DFT results

tetragonal cesium gold cadmium iodide Cs<sub>2</sub>AuCdI (P4/nmm), under 2 GPa
functional: PBEsol
(V − V<sub>0</sub>)/V<sub>0</sub>: -18.89 %